Calculated properties

We ran DFT-r2SCAN on iridium-193 Mössbauer spectra of Ir9Rh2Co [P4/mmm] and found that its mean isomer shift δ with respect to metallic iridium is 0.29 mm/s.

We ran DFT-r2SCAN on iridium-193 Mössbauer spectra of AlIr5Zr2 [Pbam] and found that its mean isomer shift δ with respect to metallic iridium is 0.37 mm/s.

When the 193Ir Mössbauer spectrum of La2RhIr4B4 [Fmmm] is calculated with DFT-r2SCAN, the mean isomer shift δ with respect to metallic iridium is 0.32 mm/s.

We ran DFT-r2SCAN on the 193Ir Mössbauer spectrum of Ru5Ir7 [Cm] and found that its mean isomer shift δ with respect to metallic iridium is 0.53 mm/s.

We ran DFT-r2SCAN on iridium-193 Mössbauer spectra of Ir3RuY2P4 [P-4m2] and found that its mean isomer shift δ with respect to metallic iridium is 0.32 mm/s.

We ran DFT-r2SCAN on iridium-193 Mössbauer spectra of IrCuBiO5 [P-1] and found that its mean isomer shift δ with respect to metallic iridium is -0.28 mm/s.

We ran DFT-r2SCAN on iridium-193 Mössbauer spectra of Ir3Te4Se2 [C2/m] and found that its mean isomer shift δ with respect to metallic iridium is -0.67 mm/s.

We ran DFT-r2SCAN on iridium-193 Mössbauer spectra of Zn2Ir7Sr3 [R-3m] and found that its mean isomer shift δ with respect to metallic iridium is 0.96 mm/s.

When iridium-193 Mössbauer spectra of Zn5Ir5La2 [Pmmm] is calculated with DFT-r2SCAN, the mean isomer shift δ with respect to metallic iridium is 0.24 mm/s.

We ran DFT-r2SCAN on iridium-193 Mössbauer spectra of Ga3Ir4MgSr2 [P-4m2] and found that its mean isomer shift δ with respect to metallic iridium is 0.53 mm/s.